When Ca6HfS8 [Fm-3m] is calculated with HSE06, the magnetic moment is 0.00 μB per formula unit. We ran vdW-DF-cx on orthorhombic YTiO3 and found that its total spin moment is 1.0 μB/formula unit. When Mn3Ru4Zn [R-3m] is calculated with r2SCAN (remark: doubtful; another spin order may be lower), the magnetic moment per formula unit is 8.32 μB. We ran r2SCAN on GeO [R3] and found that its net magnetic moment is 0.00 μB/formula unit. We ran revTPSS on TaCl3 [C2/m] and found that its M_tot is 0.00 μB per formula unit. We ran r2SCAN+rVV10 on sodium lithium chloride (NaLiCl2) [I4_1/amd] and found that its total magnetic moment is 0.00 μB/formula unit. We ran r2SCAN on β-ZrNCl and found that its magnetic moment per formula unit is 0.00 μB. When vanadium niobium carbide (VNbC2) [P-6m2] is calculated with SCAN (remark: another spin order may be lower), the total magnetic moment per formula unit is 1.18 μB.